First-principles data

crystal; symmetry; method; remark; result
CoZrNi₂Si₄; #6; SevenNet-l3i5 (machine-learned potential); doubtful: it relaxed to a cell whose proportions differ from the given one's by over 8%; conventional cell volume (Z = 1) 106.5 Å³
HfWGa₆; #12; SevenNet-l3i5 (machine-learned potential); -; "unit-cell volume 258.4 Å³; number of atoms in the cell 16"
Zn2GeN2; P21; r²SCAN; -; "unit cell volume 976.0 Å³; number of atoms in the cell 80"
YNdO₃; #156; PET-OMat-S (machine-learned potential); -; "volume of the conventional unit cell 73.70 Å³; number of atoms in the cell 5"
Cu₃AsS₄; #215; MACE-MPA-0 (machine-learned potential); -; "unit cell volume (Z = 1) 149.6 Å³; volume per atom 18.70 Å³"
MoOCl3; P42nm; r²SCAN+rVV10; -; "conventional cell volume 444.4 Å³; number of formula units Z 4"
calcium sulfate; #216; RPBE; -; "volume of the unit cell 637.8 Å³; number of atoms in the cell 24"
LuTi₄C₅; #166; r²SCAN; -; "unit cell volume (hexagonal axes) 326.4 Å³; number of atoms in the cell 30"
MoNb2W3; P4/mmm; r²SCAN; -; unit cell volume (6 atoms) 98.74 Å³
Cu2B2S2TeSe; C2; HSE06; -; "unit-cell volume (16 atoms) 265.3 Å³; volume per atom 16.58 Å³"
CsNaMnTe₂; #119; r²SCAN; -; "unit cell volume 359.5 Å³; number of atoms in the cell 10"
SrCo₂Si₂; #70; r²SCAN; -; "conventional cell volume 679.2 Å³; number of atoms in the cell 40; volume per atom 16.98 Å³"